Calculated properties

## SrZrO3/La0.5Y0.5LuO3 on Ba0.5Sr0.5HfO3(001)
a dielectric-dependent hybrid + spin-orbit coupling results
hole barrier from the first layer into the second: -0.888 eV
theoretical first layer's gap: 5.91 eV
theoretical second layer's gap: 6.42 eV

## NaGdRe4O16·4H2O (space group P-4n2)
r2SCAN meta-GGA results
highest phonon frequency: 3626 cm-1
highest longitudinal phonon frequency at gamma: 3626 cm-1
mean phonon frequency: 684 cm-1
Debye temperature of the mean phonon frequency: 1312 K
widest phonon gap: 1822 cm-1
zero point energy: 127.2 meV/atom

## K2LiCu2Cl6 (space group #12)
HSE06 hybrid DFT results
sizes of the largest moments within atomic spheres (Cu): 0.33 μB

## CaNi4O8 (space group #166)
r2SCAN+U results
nearest neighbours (Ni–O): 1.87 Å
nearest neighbours (Ca–O): 2.36 Å

## ErRuSi (space group #62)
r2SCAN meta-GGA results
plasma frequency: 3.06 eV
rms Fermi velocity: 2.89 ×10⁵ m/s
resistivity times mean free path: 16.5 ×10⁻¹⁶ Ω m²
lowest plasma frequency: 2.13 eV
highest plasma frequency: 3.83 eV
resistivity times mean free path along best axis: 11.6 ×10⁻¹⁶ Ω m²

## BaGeOF4 (space group #57), T/K = 600
r2SCAN meta-GGA results
lattice thermal conductivity within one 100 nm grain (a): 0.80 W/(m K)
lattice thermal conductivity within one 100 nm grain (b): 1.1 W/(m K)
lattice thermal conductivity within one 100 nm grain (c): 2.0 W/(m K)

## Sr6CdSn(BO3)6 (space group R-3)
r2SCAN meta-GGA results
distance to the next valence band: 0.00 eV

## Ca3Au4 (space group #148)
r2SCAN meta-GGA results
shear modulus: 17.8 GPa
Young's modulus: 48.4 GPa
Poisson ratio: 0.36
density: 9.29 g/cm³
hydrostatic bulk modulus: 58.4 GPa
universal anisotropy index: 0.43

## CaCuO2 (space group Cmcm), carriers: holes
HSE06 hybrid DFT results
remark: without spin-orbit coupling
least vertical distance from the holes' band to the next, near its edge, in HSE06: 0.27 eV

## Fe8Ni (space group #139)
r2SCAN meta-GGA results
mean energy of a set of vacancies: 1.93 eV

## NiPdPtGa (space group F-43m)
r2SCAN meta-GGA results
states at the Fermi level: 0.60 per eV per atom

## calcium neptunate (space group #12)
r2SCAN+U results
energy above hull: 23 meV/atom
density: 7.40 g/cm³